Task: estimate the SevenNet-l3i5 (machine-learned potential) result for HfTi2ZrO8 (space group P422).
Answer: unit cell volume 128.7 Å³ and number of formula units Z 1

Q: What does r²SCAN give for Dy2Pt9Ge3 (space group C2/c)?
A: The unit cell volume (Z = 4) is 935.8 Å³ and the volume per atom is 16.71 Å³.

Q: What does r2SCAN+U+rVV10 give for CoSb2O3Cl2 (space group P-1)?
A: The unit cell volume is 300.2 Å³, the number of atoms in the cell is 16 and the volume per atom is 18.76 Å³.

Task: estimate the PET-OMAD-S (machine-learned potential) result for In3GaP4 (space group P-4m2).
Answer: unit cell volume 192.2 Å³ and number of formula units Z 1

Q: What does TPSS give for PtAl3 (space group Pm-3m)?
A: The unit cell volume is 60.08 Å³ and the number of atoms in the cell is 4.

Task: estimate the DFT-LDA result for PdPtSiGe (space group Pmc2_1).
Answer: unit cell volume 121.7 Å³ and number of atoms in the cell 8

Task: estimate the r²SCAN result for LaSbSiO6 (space group P-31c).
Answer: unit cell volume (18 atoms) 227.5 Å³

Task: estimate the r²SCAN result for YTaO4 (space group P-4m2).
Answer: unit cell volume (6 atoms) 68.57 Å³

Task: estimate the GGA-PBEsol result for ordered Ge0.5Si0.5C (space group R3m).
Answer: unit cell volume (hexagonal axes, 12 atoms) 138.7 Å³

Q: What does GGA-PBE give for Hf3Nb5C2N6 (space group Amm2)?
A: The unit cell volume is 362.1 Å³ and the number of formula units Z is 2.

Task: estimate the r2SCAN+rVV10 result for Ta2O5 (space group I4_1/amd).
Answer: unit cell volume 384.4 Å³ and number of atoms in the cell 28

Task: estimate the GGA-PBEsol result for Mg7SSe6 (space group Imm2).
Answer: unit cell volume 716.7 Å³ and number of atoms in the cell 28